Q: What does PET-OMat-S (machine-learned potential) give for ordered NbAs0.25P0.75 (C2, monoclinic) ((001) biaxial strain, ε = -0.75%)?
A: The lowest optical phonon frequency at Γ (imaginary shown as negative) is 145.1 cm⁻¹.

Q: What does r²SCAN+U give for MgMn2B2O6 (R-3, rhombohedral)?
A: The bulk elastic modulus is 137 GPa.

Task: estimate the GGA-PBE result for Zn2CaN2 (P-3m1, trigonal).
Answer: average volume per atom 12.6 Å³/atom

Task: estimate the r²SCAN+U result for layered CrLiO2 (R-3m, rhombohedral).
Answer: calculated lowest direct bandgap 3.47 eV

Task: estimate the PET-OMat-S (machine-learned potential) result for LiAuNb (Cmme, orthorhombic) (6 GPa).
Answer: lowest optical phonon frequency at Γ (imaginary shown as negative) 38.41 cm⁻¹

Task: estimate the DFT-LDA result for TlNa2PS4 (I-42m, tetragonal) (remark: doubtful).
Answer: electron effective mass m* 1.52 m0

Q: What does r²SCAN give for BaLa2MgRu (P4/mmm) (remark: metallic, and in good metals electrons carry most of the heat)?
A: The Pugh ratio (K/G) is 1.99, the longitudinal wave velocity is 3.46 km/s, the transverse wave speed cT is 1.90 km/s, the mean acoustic wave velocity is 2.11 km/s, the TD is 195 K and the minimum lattice contribution to the thermal conductivity is 0.39 W/mK.

Q: What does HSE give for an Ag-on-In antisite in GaInAg2Se4 (I-4, tetragonal)?
A: The E(−1/−2) - E_VBM is 0.82 eV and the E_CBM - E(−1/−2) is 0.36 eV.

Task: estimate the HSE06+SOC result for In0.5Ga0.5As0.75P0.25/Zn0.125Cd0.875S on MgS0.625Se0.375(110).
Answer: valence-band offset (In0.5Ga0.5As0.75P0.25 minus Zn0.125Cd0.875S) 1.380 eV, calculated Eg(In0.5Ga0.5As0.75P0.25) 1.005 eV and calculated Eg(Zn0.125Cd0.875S) 2.191 eV

Q: What does r²SCAN give for AlMnAu2 (P4/mmm, tetragonal)?
A: The colour parameter L* is 83, the colour parameter a* is 1, the CIE 1976 b* coordinate is -1 and the colour coordinate C* (CIELAB) is 1.

Task: estimate the r²SCAN result for the (10-1) Ti3C2O surface (C2/m, monoclinic) (terminated by Ti3C2O over Ti3C2O).
Answer: Δz of surface O (positive away from the slab center) -0.01 angstrom and Δz of surface C (positive away from the slab center) 0.04 angstrom

Task: estimate the phonons at Γ and the response to a field (r²SCAN) result for InZn2AgTe4 (I-42m, tetragonal).
Answer: εs (AMSET input) 11.4 and effective polar optical phonon energy 22 meV

Q: What does r²SCAN give for Hf3Zr2Ge4 (P21/c)?
A: The Ge–Ge nearest-neighbor distance is 2.64 angstrom, the Hf–Ge nearest-neighbor distance is 2.64 angstrom and the Zr–Ge nearest-neighbor distance is 2.79 angstrom.

Task: estimate the r²SCAN result for Al16Ni3La4 (P4/mmm, tetragonal).
Answer: Ni–Al nearest-neighbor distance 2.46 angstrom, Al–Al nearest-neighbor distance 2.60 angstrom and La–Al nearest-neighbor distance 3.10 angstrom

Task: estimate the HSE result for Ti3LiNaO7 (Fmmm, orthorhombic).
Answer: calculated lowest direct bandgap 4.46 eV and calculated band gap in the presence of spin-orbit coupling 4.30 eV

Task: estimate the r²SCAN with HSE06 band edges result for interstitial H in Mg2CdZnS4 (I-42m) (in the growth that favours it most).
Answer: defect formation energy E^f for a mid-gap Fermi level 1.60 eV

Task: estimate the HSEsol result for Mg5AgLa (P4/mmm, tetragonal).
Answer: bulk elastic modulus 41 GPa

Q: What does r²SCAN+rVV10 give for BaMgIn11 (C2/m)?
A: The elongation of the Wulff shape is 1.03, the flatness of the equilibrium crystal shape is 1.079, the relative area of the most exposed facet family in the Wulff construction is 23 %, the Wulff-shape surface energy Σγ_hkl A_hkl/ΣA_hkl is 0.56 J/m^2, the formation energy of a 5 nm nanoparticle is -0.053 eV atom⁻¹ and the equilibrium morphology sphericity is 0.96.

Q: What does r²SCAN give for Mg2BaO3 (Immm, orthorhombic) (at T = 300 K)?
A: The median mean free path (MFP) of heat-conducting phonons is 12 nm, the median phonon group velocity (heat-carrying modes) is 3.4 km/s and the median relaxation time of heat-carrying phonons is 5.9 ps.

Task: estimate the r²SCAN result for Hf2Zr2WC5 (C2/m).
Answer: bulk elastic modulus 266 GPa

Task: estimate the r²SCAN result for Zn7Pt4Ca3 (C2/m, monoclinic).
Answer: density of electronic states at εF 0.39 per eV per atom

Task: estimate the r²SCAN+U result for Ti8LiO16 (P1, triclinic).
Answer: E_above_hull 20 meV atom⁻¹ and density 4.07 g/cm3

Task: estimate the r²SCAN+U and HSE06 result for Fe2K2Rb4O5 (C2/m, monoclinic).
Answer: ωLO,max 706 cm⁻¹

Task: estimate the r²SCAN result for BaMnRhO6 (P312) (at 300 K).
Answer: phononic part of the thermal conductivity for heat flow along the crystallographic a axis 6.4 W/mK, LTC along the b-axis 6.4 W/mK and lattice thermal conductivity along the c axis 3.1 W/mK